BaMg6Hg2 (P4/mmm) was studied in r²SCAN, where its volume equals 26 Å³/atom.

Within r²SCAN, CaFe3Si2 (P6_3/mmc) is found to have a bulk modulus of 96 GPa.

Within r²SCAN+rVV10 with HSE06 band edges, K2SiF6(111) on top of WSe2(0001) is found to have a valence offset (film less substrate) of -4.74 eV and a conduction offset (film less substrate) of 4.05 eV.

Within r²SCAN, La5Co2Sb (I4/mcm) is found to have a mean Bader charge (La) of 0.99 e, a mean Bader charge (Co) of -1.59 e and a mean Bader charge (Sb) of -1.80 e.

Within r²SCAN, La4N2S3 (Pnnm) is found to have a formation energy of -2.2 eV/atom.

Within PBEsol+DMFT, Zr4Rh3Co (Pm) is found to have a largest lasting moment of a d shell in the paramagnet of 0.125 μB, a largest instantaneous moment of a d shell of 1.436 μB and a mass enhancement of the quasiparticles of 1.077.

WPd6Al (P4/mmm) was studied in r²SCAN, where its electrons per atom (filled shells, W 5d) equals 4.7, its band centre from the Fermi level (filled shells, W 5d) equals -3.58 eV, its electrons per atom (filled shells, Pd 4d) equals 9.2, its band centre from the Fermi level (filled shells, Pd 4d) equals -3.67 eV, its electrons per atom (filled shells, Al 3p) equals 2.0 and its band centre from the Fermi level (filled shells, Al 3p) equals -4.23 eV.

Within r²SCAN, La2NiAl10 (I4/mmm) is found to have an interband ε2 (3 eV) of 21 and an interband ε2 (5 eV) of 6.7.

RbLaS2(10-14) on top of BaAgSb(11-20) was studied in r²SCAN+rVV10 with HSE06 band edges, where its valence offset (film less substrate) equals -2.36 eV and its conduction offset (film less substrate) equals 0.71 eV.

LaGaAl (P63/mmc) was studied in PET-OMat-S (machine-learned potential), where its formation energy equals -0.6 eV/atom.

BaPdBiSb (Cmcm) was studied in r²SCAN+rVV10, where its width of hyperbolic range equals 0.00 eV and its mean interband ε2 from 800 to 2500 nm equals 26.

AlNbO4 (Pbcn) was studied in r²SCAN, where its mean on site force constant (Al) equals 306 N/m, its mean on site force constant (Nb) equals 454 N/m and its mean on site force constant (O) equals 246 N/m.

RbNiCl3 (P63/mmc) was studied in r²SCAN+U and HSE06, where its static dielectric constant equals 8.

Within HSE12, Ti3Mo2Si2C7 (R3m) ((0001) biaxial strain, ε_∥ = -2.25%, ε_⊥ = 0) is found to have an energy relative to the unstrained cell of 19.69 meV/atom and a mean in-plane stress, positive in tension of -12.34 GPa.

Within r²SCAN+rVV10, P2S7 (P-1) is found to have a bulk over shear modulus of 1.46, a longitudinal sound speed of 3.35 km/s, a transverse sound speed of 2.00 km/s, a mean sound speed of 2.22 km/s, a Debye temperature of 229 K and a minimum lattice thermal conductivity of 0.49 W/(m K).

GdCr4Al8 (I4/mmm) was studied in r²SCAN, where its electrons per atom (filled shells, Gd 5d) equals 2.4, its band centre from the Fermi level (filled shells, Gd 5d) equals -2.48 eV, its electrons per atom (filled shells, Gd 4f) equals 7.0, its band centre from the Fermi level (filled shells, Gd 4f) equals -5.36 eV, its electrons per atom (filled shells, Cr 3d) equals 5.1 and its band centre from the Fermi level (filled shells, Cr 3d) equals -2.45 eV.

Mo4Cr5 (I4/mmm) (spin-restricted) was studied in r²SCAN, where its formation energy equals 0.2 eV/atom.

Within r²SCAN+rVV10, AuSbP5 (P2_1/m) (spin-restricted) is found to have a volume of 21 Å³/atom.

BaSrMn2O5 (P4/mmm) was studied in HSE, where its theoretical least direct gap equals 3.00 eV.

The (11-20) surface of BaPdZnAl (R3m) (4.4 Å film) was studied in r²SCAN+SOC, where its work function equals 3.1 eV.

Within r²SCAN, Sc7BCl12 (R3) is found to have a rms displacement along one axis at 0 K (Sc) of 0.047 Å, a rms displacement along one axis at 0 K (B) of 0.061 Å and a rms displacement along one axis at 0 K (Cl) of 0.057 Å.

Within r²SCAN with HSE06 band edges, Se vacancy in Al4C2SeS (I-4) (remark: further charges may be stable) is found to have a transition level above valence band (+2/+1) of 1.31 eV, a transition level below conduction band (+2/+1) of 0.97 eV, a transition level above valence band (+1/0) of 1.59 eV and a transition level below conduction band (+1/0) of 0.70 eV.

LiSrSeCl (R-3m) was studied in r²SCAN+rVV10, where its field gradient Vzz (Li) equals -0.01 ×10²¹ V/m², its field gradient's asymmetry (Li) equals 0.00, its quadrupole coupling size (Li) equals 0.0095 MHz, its highest NQR line (Li) equals 0.0048 MHz, its field gradient Vzz (Sr) equals 2.34 ×10²¹ V/m² and its field gradient's asymmetry (Sr) equals 0.00.

V6PdAs (Pm-3) was studied in r²SCAN, where its magnetisation equals 0.31 T and its spin polarisation at Fermi level equals 2 %.